Computed values

When delafossite LuAgO2 (R-3m) is calculated with r²SCAN+rVV10, the conventional cell volume (hexagonal axes, 12 atoms) is 184.9 Å³.

When rhombohedral F₆FeSn (No. 148) is calculated with r2SCAN, the cell volume V (hexagonal axes, 24 atoms) is 329.9 Å³.

We ran PBEsol on α-O₅V₂ and found that its volume of the conventional unit cell is 175.2 Å³ and its number of atoms in the cell is 14.

We ran CHGNet 0.3.0 (machine-learned potential) on orthorhombic MoO₁₂W₃ (No. 47) and found that its cell volume V is 230.1 Å³, its number of formula units Z is 1 and its volume per atom is 14.38 Å³.

We ran PBEsol on Cu3ScAl2O6 (C2/m) and found that its volume of the unit cell is 258.5 Å³ and its number of atoms in the cell is 24.

When triclinic Hf₂O₉Ta₂ (No. 2) is calculated with PBE, the unit cell volume (Z = 1) is 156.4 Å³.

When tetragonal Al₂InSb₃ (No. 119) is calculated with PBE, the unit cell volume (Z = 2) is 383.9 Å³.

We ran r2SCAN on Y6CP2S3 (C2/m) and found that its volume of the conventional unit cell is 506.8 Å³, its number of formula units Z is 2 and its volume per atom is 21.11 Å³.

When MnTiF6 (P-1) is calculated with r2SCAN, the unit cell volume is 110.4 Å³ and the number of atoms in the cell is 8.

We ran HSE06 on chalcopyrite AgInS₂ (No. 122) and found that its unit-cell volume (Z = 4) is 396.9 Å³.

When cubic Ba₂LaO₆Ta (No. 225) is calculated with PET-OMAD-S+D3(BJ) (machine-learned potential), the cell volume V (40 atoms) is 644.0 Å³.

We ran PBEsol on rhombohedral AlPb (No. 166) and found that its unit-cell volume (hexagonal axes, Z = 3) is 147.1 Å³.

When monoclinic AlGaK₂O₄ (No. 10) is calculated with PBEsol, the cell volume V is 92.75 Å³ and the number of formula units Z is 1.

We ran r²SCAN+D3(BJ)-ATM on orthorhombic IrNb₂Ru₅ (No. 38) and found that its unit cell volume (16 atoms) is 231.7 Å³.

When orthorhombic Al₃GaN₄ (No. 38) is calculated with r2SCAN, the unit-cell volume (16 atoms) is 177.5 Å³.

We ran LDA on monoclinic Ag₃GaIn₂O₆ (No. 12) and found that its conventional cell volume (24 atoms) is 316.3 Å³.

We ran r²SCAN+rVV10 on NbV2Te6 (C2/m) and found that its cell volume (18 atoms) is 469.6 Å³.

When hexagonal MoS₂Se₂Ta (No. 187) is calculated with r²SCAN+D4, the unit cell volume is 122.8 Å³ and the number of atoms in the cell is 6.

When tetragonal CeNi₂Si₂ (No. 139) is calculated with MACE-MPA-0 (machine-learned potential), the cell volume is 156.1 Å³ and the number of atoms in the cell is 10.

When tetragonal H₄MgNa₂ (No. 142) is calculated with r2SCAN, the volume of the unit cell (56 atoms) is 679.3 Å³.

We ran r2SCAN on orthorhombic MnSiW (No. 63) and found that its cell volume V (24 atoms) is 303.1 Å³.

We ran PBE0+SOC on monoclinic Mg₂PbSe₃ (No. 12) and found that its unit-cell volume is 279.7 Å³ and its number of atoms in the cell is 12.

We ran r²SCAN+rVV10 on tetragonal AlTeZr (No. 129) and found that its volume of the unit cell (Z = 2) is 133.4 Å³.

We ran PBE on cubic C (No. 227) and found that its unit cell volume (8 atoms) is 45.52 Å³.